{"formula": "monoclinic GaAl2Sb3", "sg": "#9", "xc": "HSE06, on the structure from r2SCANh, of the electrons alone, at long wavelengths", "refractive index from the HSE06 hybrid functional": 3.319, "birefringence Δn calculated with HSE06": 0.004}